crystal  method  remark  result
CuPd(110) on Ti-ended PbTiO3(100) (tetragonal perovskite structure)  r2SCAN+rVV10  this method failed a lab check: a work of adhesion's change between two substrates  reversible work per unit area to separate the interface into two free surfaces 1.45 J/m²; work of adhesion W<sub>ad</sub> (at most 2γ_metal) 1.45 J/m²; Young–Dupré contact angle 105 °
fcc Rh(100) on a rocksaline MgMoN<sub>2</sub>(10-12) substrate  r2SCAN+rVV10  this method failed a lab check: work of separation  work per unit area to separate the interface into two free surfaces 3.31 J/m²